Calculated properties

At the r²SCAN level, IrNbTa2 (space group Fm-3m, #225) shows a unit cell volume of 266.7 Å³ and a number of formula units Z of 4.
According to GGA-PBEsol, Be (space group P63/mmc) has a unit-cell volume of 15.71 Å³ and a number of atoms in the cell of 2.
According to r²SCAN, PuAc2Rb3O6 (space group C2/m, #12) has a unit cell volume of 489.4 Å³ and a number of formula units Z of 2.
According to CHGNet 0.3.0 (machine-learned potential), NaK3H4 (space group Pm-3m, #221) has a volume of the conventional unit cell of 171.3 Å³ and a number of atoms in the cell of 8.
According to MACE-MPA-0 (machine-learned potential), CsNaClI (space group P4/mmm, #123) has a unit cell volume of 181.6 Å³ and a number of formula units Z of 1.
At the r²SCAN level, AlZnY (space group P6_3/mmc, #194) shows a unit cell volume of 124.0 Å³ and a number of formula units Z of 2.
According to GGA-PBEsol, NaRb5C2O6F2 (space group Pm, #6) has a cell volume V of 288.2 Å³, a number of formula units Z of 1 and a volume per atom of 18.01 Å³.
According to GGA-PBEsol, Cd2Li2Cs2Se3S (space group C2, #5) has a volume of the conventional unit cell of 535.9 Å³ and a number of atoms in the cell of 20.